Calculated properties

crystal  space group  system  method  remark  result  experiment
Na2Sr3Br8  No. 12  -  r2SCAN+rVV10  -  hull distance 72 meV per atom; crystal binding energy relative to isolated atoms 3.69 eV/atom; density 3.46 g/cm^3  -
CaLaCuSe3  No. 63  -  r2SCAN+rVV10  -  elastic constant C44 8.8 GPa; elastic constant C55 29.2 GPa; elastic constant C66 30.8 GPa  -
YAg3Se3  R-3  -  r2SCAN shifted to the HSE06 gap  -  static refractive index n(0) 2.79; electronic part of the relative permittivity (εel) 7.78; optical constant n at 589 nm 3.14; long-wavelength Δn 0.162; birefringence Δn at 589 nm 0.355; photon energy at which the direct absorption coefficient reaches 1 μm⁻¹ 1.71 eV  -
BaLa2NiO5  Immm  -  r2SCAN+U  -  size of the La NMR quadrupolar coupling CQ 61.2 MHz; position of the highest-frequency peak in the lanthanum NQR spectrum 12.9 MHz; Vzz(Ni) -10.4 ×10²¹ V/m²; Ni quadrupolar asymmetry parameter ηQ 0.07; size of the Ni NMR quadrupolar coupling CQ 40.6 MHz; position of the highest-frequency peak in the nickel NQR spectrum 20.3 MHz  -
La5Ir2In  I4/mcm  -  DFT-r2SCAN  -  mean Bader charge on lanthanum atoms 1.16 e; mean Bader charge on iridium atoms -1.99 e; mean Bader charge on indium atoms -1.82 e  -
Rb4VF6  R-3c  -  r2SCAN+U shifted to the HSE06 gap  -  refractive index for 589 nm light polarised normal to the c axis 1.48; nc(589 nm) 1.49  -
Li2LaSbTe3S  No. 6  -  PET-OMat-S+D3(BJ) (machine-learned potential)  -  bulk modulus K 35 GPa  -
amorphous Hf2Si2N2O5  -  Ag_i  DFT-HSE06  this method failed its lab check in oxides; a learned potential made the glass  standard deviation of the (+1/0) charge transition level above the VBM across sites 0.35 eV; standard deviation of the (0/-1) charge transition level above the VBM across sites 0.41 eV; standard deviation of the (+1/-1) charge transition level above the VBM across sites 0.34 eV  -
B2 cesium chloride  -  -  HSE06+D3  -  C33 39.0 GPa; C44 10.5 GPa; C66 10.5 GPa  C44 = 8.17 GPa (CsCl type, single crystal, 286 K, adiabatic)
pyrochlore lutetium stannate  -  F_O, site 48f at 0.41 0.12 0.12, in the growth that favours it most  r2SCAN with HSE06 band edges  -  formation energy (charge +1, Fermi level at VBM) -2.21 eV; formation energy (charge -1, Fermi level at VBM) 5.33 eV  -
Sc3HfZr2N6  No. 12  -  DFT-r2SCAN  -  lightness in the CIE L*a*b* color space 82; CIE a* 11; CIE 1976 b* coordinate 82; C*ab 83  -
La3Al  No. 221  -  PET-OMAD-S (machine-learned potential)  -  Hill-averaged shear modulus GH 16.90 GPa; Young's modulus (Voigt–Reuss–Hill average) 44.59 GPa; C11 62.35 GPa; C12 30.48 GPa; C44 17.57 GPa; ν_VRH 0.319  -
BaAgIn2Sn  Imm2  -  DFT-r2SCAN  -  occupation n_5p per Ba atom 6.0; mean energy of the filled barium 5p states measured from the Fermi level -14.03 eV; occupation n_4d per Ag atom 9.8; mean energy of the filled silver 4d states measured from the Fermi level -4.84 eV; occupation n_5s per In atom 1.2; mean energy of the filled indium 5s states measured from the Fermi level -5.91 eV  -
BaSr6Zn2  No. 12  -  DFT-r2SCAN  -  bulk modulus K 15 GPa  -
NiAs-type barium oxide  No. 194  (10-10) facet, outermost layer Ba, subsurface 2 O  DFT-r2SCAN  -  outward shift δz of outer Ba atoms with respect to mid-slab -0.20 Å  -
CrB-type nickel monoboride (111)/tetragonal AgLaOS(103) junction  -  -  r2SCAN+rVV10  -  d_min (film–substrate) 1.41 Å; interface dipole potential 1.39 eV  -
WAl12  No. 204  -  DFT-r2SCAN  -  lightness in the CIE L*a*b* color space 87; CIE a* 1; CIE 1976 b* coordinate -1; C*ab 2  -
TlPbSbCl6  No. 163  -  r2SCAN+rVV10  -  energy separation between the two highest valence bands 0.37 eV  -
CaZnCoF6  No. 163  -  r2SCAN+U  -  E(VB) − E(VB−1) in the spin channel of the valence-band maximum 0.00 eV; E_VBM − E_VBM(opposite spin) 0.82 eV  -
K3Zn2F7  No. 139  +0.8% biaxial strain in the (100) plane  DFT-r2SCAN  -  energy relative to the unstrained structure 0.688 meV per atom; direction-averaged in-plane stress σip (positive for tension) 0.940 GPa  -
Ca2Sb2O7  Imma  (001) surface  r2SCAN+rVV10  -  γ_surf 1.9 J/m2  -
YVOSe2  C2/m  -  DFT-r2SCAN  -  V–O nearest-neighbor distance 2.00 Å; Y–O nearest-neighbor distance 2.26 Å; V–Se nearest-neighbor distance 2.53 Å  -
Cu2CdSiTeS3  No. 8  -  DFT-r2SCAN  -  energy separation between the two highest valence bands 0.01 eV  -
Hf2TiS6  C2/m  interstitial S, in the growth that favours it most  r2SCAN+rVV10 with HSE06 band edges  -  formation energy (charge +4, Fermi level at VBM) -2.09 eV; formation energy (charge +3, Fermi level at VBM) -0.89 eV  -
bismuth(III) oxide (Bi2O3)  No. 14  holes  HSE06 + SOC  -  Seebeck coefficient at 600 K and a carrier concentration of 1e+18 cm⁻³ 692 μV/K; Seebeck coefficient at 600 K and a carrier concentration of 1e+19 cm⁻³ 494 μV/K; Seebeck coefficient at 600 K and a carrier concentration of 1e+20 cm⁻³ 297 μV/K; Seebeck coefficient at 600 K and a carrier concentration of 1e+21 cm⁻³ 107 μV/K  -
indium(III) oxide (In2O3)  No. 12  at 15 GPa  PBEsol+D3(BJ)  -  harmonic average of the effective mass of holes over crystal directions 1.171 m_e  -
SiBr2Cl  No. 12  at 1 GPa  rVV10  without LO-TO splitting  highest phonon wavenumber at q = 0 (without LO–TO splitting) 564 cm^-1  -
ZnCrP2O7  No. 14  -  r2SCAN+U  -  computed bandgap 2.2 eV  -
Ti6PdGe  Pm-3  -  DFT-r2SCAN  metallic, and in good metals electrons carry most of the heat  bulk-to-shear modulus ratio 2.20; longitudinal speed of sound 6.02 km s⁻¹; shear wave velocity 3.20 km s⁻¹; average acoustic velocity 3.58 km s⁻¹; Debye temperature (ΘD) 423 K; minimum lattice thermal conductivity 1.1 W/(m·K)  -
TlBSe3  Cc  holes  HSE06 + SOC  -  Seebeck coefficient at 300 K and a carrier concentration of 1e+18 cm⁻³ 532 μV/K; Seebeck coefficient at 300 K and a carrier concentration of 1e+19 cm⁻³ 335 μV/K; Seebeck coefficient at 300 K and a carrier concentration of 1e+20 cm⁻³ 151 μV/K; Seebeck coefficient at 300 K and a carrier concentration of 1e+21 cm⁻³ 38 μV/K  -
Mg8Pt2Ga  C2/m  -  DFT-r2SCAN  -  heat of formation -0.5 eV/atom  -
Heusler Fe2TiAl  -  (331) facet  DFT-r2SCAN  -  γ_surf 2.2 J/m2  -